Calculations on NiIrGe2 (space group P21/m) with r2SCAN+rVV10 yield a conventional cell volume (8 atoms) of 115.9 Å³. Calculations on Ca2PbMoO6 (space group R3) with DFT-r2SCAN yield a cell volume (hexagonal axes, Z = 3) of 410.1 Å³. Calculations on Sc3VHf3N8 (space group R-3m) with DFT-PBEsol yield a cell volume (hexagonal axes, Z = 3) of 515.2 Å³ and a volume per atom of 11.45 Å³. Calculations on Laves phase KBi2 with TPSS yield a unit cell volume (24 atoms) of 877.2 Å³. With DFT-r2SCAN, we obtain for Ac2O2(O2) (space group C2/m) a unit cell volume of 206.8 Å³, a number of atoms in the cell of 12 and a volume per atom of 17.23 Å³. With MACE-MPA-0 (machine-learned potential), we obtain for SnC (space group P63mc) a cell volume V of 129.5 Å³ and a number of atoms in the cell of 8. Calculations on Pb3ZnSSe3 (space group R3m) with DFT-PBE yield a unit cell volume (hexagonal axes) of 782.9 Å³, a number of formula units Z of 3 and a volume per atom of 32.62 Å³. Calculations on LaPt2Ga2 (space group I4/mmm) with DFT-r2SCAN yield a volume of the conventional unit cell of 198.4 Å³ and a number of atoms in the cell of 10. Calculations on MnInO2(BO3) (space group P-1) with r2SCAN+U yield a unit cell volume of 159.4 Å³ and a number of formula units Z of 2. Calculations on Y3Co4As4 (space group Immm) with PET-OMat-S (machine-learned potential) yield a unit cell volume (Z = 2) of 375.5 Å³. With DFT-r2SCAN, we obtain for LiPt (space group P-6m2) a unit-cell volume (Z = 1) of 27.26 Å³. Calculations on Sb3B5N8 (space group P3m1) with DFT (LDA) yield a unit cell volume (Z = 1) of 179.9 Å³ and a volume per atom of 11.25 Å³.